First-principles data

r2SCAN+SOC predicts that SrRu2Ge2 (Fddd, no. 70) has a unit cell volume (40 atoms) of 820.3 Å³.
MACE-MPA-0 (machine-learned potential) gives V7Si (I4/mmm, no. 139) a unit cell volume (16 atoms) of 209.0 Å³ and a volume per atom of 13.06 Å³.
r2SCAN+rVV10 predicts that RbLiS (P4/nmm, no. 129) has a cell volume of 138.3 Å³, a number of formula units Z of 2 and a volume per atom of 23.05 Å³.
PBEsol gives Li5Tl2 (R-3m) a conventional cell volume (hexagonal axes) of 379.7 Å³ and a number of formula units Z of 3.
r2SCAN+rVV10 gives LuZnPS (P63mc, no. 186) a volume of the unit cell (8 atoms) of 163.1 Å³.
r2SCAN predicts that Sc3Cu (Cmcm, no. 63) has a unit cell volume (Z = 4) of 340.5 Å³ and a volume per atom of 21.28 Å³.
r2SCAN predicts that Li2CuVO4 (Pmn21, no. 31) has a cell volume (Z = 2) of 172.6 Å³.
revPBE predicts that nichromite (nickel chromite) has a volume of the conventional unit cell (Z = 8) of 592.5 Å³.
r2SCAN gives Cs3KAu2AsP (Pm, no. 6) a unit cell volume of 277.1 Å³, a number of formula units Z of 1 and a volume per atom of 34.64 Å³.
MS-PBEl gives Fe2InS2 (I4/mmm) a unit-cell volume (10 atoms) of 172.0 Å³.
PBE predicts that MoPt (Pmma, no. 51) has a conventional cell volume of 61.95 Å³ and a number of atoms in the cell of 4.
r2SCAN gives Zr4HfC4 (I4/m) a unit cell volume of 260.4 Å³, a number of formula units Z of 2 and a volume per atom of 14.47 Å³.
r2SCAN gives Y2PdGe6 (Amm2, no. 38) a cell volume V (Z = 2) of 359.9 Å³.
r2SCAN gives TiGeSi (Fdd2, no. 43) a unit cell volume of 357.4 Å³, a number of atoms in the cell of 24 and a volume per atom of 14.89 Å³.
PBEsol gives Nb2VAlN2 (Imm2, no. 44) a unit cell volume of 147.7 Å³ and a number of formula units Z of 2.
MACE-MPA-0 (machine-learned potential) predicts that LaGaGe (P-6m2, no. 187) has a cell volume V (Z = 1) of 70.35 Å³ and a volume per atom of 23.45 Å³.